* ZnCN2 (space group I-42d, tetragonal), magnesium substituting for zinc (MgZn): r2SCAN with HSE06 band edges (remark: further charges may be stable) transition level above valence band (+1/0) 0.22 eV, transition level below conduction band (+1/0) 4.68 eV
* GaN, arsenic-lithium pair (As_N–Li_i): DFT (r2SCAN) transition level above valence band (+2/+1) -0.30 eV
* Hg2P2O7·2H2O (space group P-1, triclinic), oxygen vacancy (VO), site 2i at 0.12 0.17 0.56: r2SCAN with HSE06 band edges (remark: further charges may be stable) transition level above valence band (+2/0) 2.55 eV, transition level below conduction band (+2/0) 1.22 eV
* Zr3O3N2 (space group Cmcm, orthorhombic), nitrogen vacancy (VN): hybrid DFT (HSE06) transition level above valence band (+3/+2) 1.69 eV, transition level below conduction band (+3/+2) 2.39 eV